First-principles data

Compound	Space group	System	Method	Remark	Result
ordered HfS<sub>0.4</sub>Se<sub>1.6</sub>	P3m1	antimony atom occupying a selenium lattice site (site 2 of 8), 12.5% Sb substitution	RPBE	doubtful	total spin moment m<sub>s</sub> of the cell 0.306 Bohr magnetons; largest on-site spin moment 0.146 Bohr magnetons
α-sodium aluminate	-	neutral aluminum vacancy, +1.2% biaxial strain in the (0001) plane of the ordered structure, 28-atom supercell	DFT (LDA)	-	total spin moment m<sub>s</sub> of the cell 3 Bohr magnetons; largest on-site spin moment 0.331 Bohr magnetons
MnCd<sub>2</sub>S<sub>3</sub>	P3m1	indium atom occupying a cadmium lattice site (site 2 of 2), 25% In substitution	PBEsol+U	not the ground state; doubtful: the moment doesn't fit the electron count, so bands are partly filled on this k-mesh	total spin moment m<sub>s</sub> of the cell 9.939 Bohr magnetons; largest on-site spin moment 4.553 Bohr magnetons
HfCrCuSe<sub>4</sub>	P2/m	neutral copper on the chromium site, cell size N<sub>atoms</sub> = 28	DFT-PBEsol	-	total spin moment m<sub>s</sub> of the cell 8.92 Bohr magnetons; largest on-site spin moment 2.829 Bohr magnetons
ordered MoS<sub>0.25</sub>Se<sub>1.75</sub>	P3m1	neutral molybdenum vacancy (site 2 of 4), cell size N<sub>atoms</sub> = 36	PBE+D3(BJ)	doubtful: the moment doesn't fit the electron count, so bands are partly filled on this k-mesh	total spin moment m<sub>s</sub> of the cell 0.740 Bohr magnetons; largest on-site spin moment 0.124 Bohr magnetons
Ti<sub>3</sub>SrBa<sub>2</sub>O<sub>9</sub>	Pm	iron atom occupying a titanium lattice site (site 1 of 2), site fraction 1/6	DFT-PBEsol	-	total spin moment m<sub>s</sub> of the cell 4 Bohr magnetons; largest on-site spin moment 3.196 Bohr magnetons
K<sub>2</sub>Sb<sub>2</sub>ZrS<sub>6</sub>	P-3	neutral antimony vacancy, cell size N<sub>atoms</sub> = 33	DFT-PBE	doubtful	total spin moment m<sub>s</sub> of the cell 0.019 Bohr magnetons; largest on-site spin moment 0.001 Bohr magnetons
Ti<sub>2</sub>ZrPb<sub>3</sub>O<sub>9</sub>	Pmm2	copper atom occupying a lead lattice site (site 2 of 2), site fraction 1/6	DFT-PBEsol	-	total spin moment m<sub>s</sub> of the cell 1 Bohr magnetons; largest on-site spin moment 0.558 Bohr magnetons
Mg2Zn3O5	R-3m	Ag substituting for Mg, 1 in 8	DFT (r2SCAN)	-	total spin moment m<sub>s</sub> of the cell 1 Bohr magnetons; largest on-site spin moment 0.371 Bohr magnetons
zinc-blende BP	F-43m	neutral P vacancy, 32-atom cell	PBE+D3(BJ)	doubtful	total spin moment m<sub>s</sub> of the cell 0.998 Bohr magnetons
zirconium germanate	P4/nbm	neutral fluorine at an interstitial site, cell size N<sub>atoms</sub> = 24	DFT-PBEsol	doubtful	total spin moment m<sub>s</sub> of the cell 0.446 Bohr magnetons; largest on-site spin moment 0.028 Bohr magnetons
ordered Ge<sub>0.25</sub>Si<sub>0.75</sub>	P3m1	phosphorus atom occupying a silicon lattice site (site 6 of 9), 11.1% P substitution	SCAN	doubtful	total spin moment m<sub>s</sub> of the cell 0.142 Bohr magnetons; largest on-site spin moment 0.022 Bohr magnetons
ordered GaSe<sub>0.25</sub>S<sub>0.75</sub>	Pm	neutral gallium self-interstitial, cell size N<sub>atoms</sub> = 32	DFT (r2SCAN)	-	total spin moment m<sub>s</sub> of the cell 1 Bohr magnetons; largest on-site spin moment 0.161 Bohr magnetons
Al<sub>5</sub>GaN<sub>6</sub>	P3m1	neutral gallium vacancy, cell size N<sub>atoms</sub> = 48	r²SCAN+D4	-	total spin moment m<sub>s</sub> of the cell 3 Bohr magnetons; largest on-site spin moment 0.530 Bohr magnetons
Sc<sub>2</sub>YN<sub>3</sub>	Immm	carbon atom occupying a nitrogen lattice site (site 2 of 2), 6.67% C substitution	vdW-DF2	doubtful: the moment doesn't fit the electron count, so bands are partly filled on this k-mesh	total spin moment m<sub>s</sub> of the cell 0.778 Bohr magnetons; largest on-site spin moment 0.338 Bohr magnetons
PtCs<sub>2</sub>H<sub>6</sub>	Fm-3m	antimony atom occupying a platinum lattice site, site fraction 1/4	DFT-PBE	-	total spin moment m<sub>s</sub> of the cell 0.911 Bohr magnetons; largest on-site spin moment 0.158 Bohr magnetons
AlZnScO<sub>4</sub>	R3m	neutral aluminum vacancy, cell size N<sub>atoms</sub> = 28	DFT-PBEsol	-	total spin moment m<sub>s</sub> of the cell 3 Bohr magnetons; largest on-site spin moment 0.311 Bohr magnetons
ordered Ag<sub>2</sub>S<sub>0.5</sub>Se<sub>0.5</sub>	Amm2	bismuth atom occupying a sulfur lattice site, site fraction 1/4	DFT (LDA)	doubtful	total spin moment m<sub>s</sub> of the cell 0.000 Bohr magnetons; largest on-site spin moment 0.000 Bohr magnetons
SnGeO4	Pnc2	neutral Sn vacancy, 24-atom cell	DFT-PBE	-	total spin moment m<sub>s</sub> of the cell 4 Bohr magnetons; largest on-site spin moment 0.461 Bohr magnetons
ordered In<sub>0.5</sub>Ga<sub>0.5</sub>Se	-	lead atom occupying an indium lattice site in a sheet, site fraction 1/9	DFT-PBEsol	doubtful: the moment doesn't fit the electron count, so bands are partly filled on this k-mesh	total spin moment m<sub>s</sub> of the cell 0.500 Bohr magnetons; largest on-site spin moment 0.078 Bohr magnetons
HfZrGe2O8	I-4	Bi substituting for Ge (site 2 of 2), 1 in 4	WC	doubtful: the moment doesn't fit the electron count, so bands are partly filled on this k-mesh	total spin moment m<sub>s</sub> of the cell 0.809 Bohr magnetons; largest on-site spin moment 0.140 Bohr magnetons
ZnGa2Se4	I-4	Ge substituting for Ga (site 2 of 2), under +3% of biaxial strain in the (001) plane, 10% Ge	DFT-PBE	doubtful	total spin moment m<sub>s</sub> of the cell 0.250 Bohr magnetons; largest on-site spin moment 0.030 Bohr magnetons
lithium orthotitanate	Cmcm	scandium atom occupying a titanium lattice site, site fraction 1/4	DFT-PBE	-	total spin moment m<sub>s</sub> of the cell 1 Bohr magnetons; largest on-site spin moment 0.164 Bohr magnetons
α-boron suboxide	-	nitrogen atom occupying an oxygen lattice site, 25% N substitution	mBJ	-	total spin moment m<sub>s</sub> of the cell 1 Bohr magnetons; largest on-site spin moment 0.447 Bohr magnetons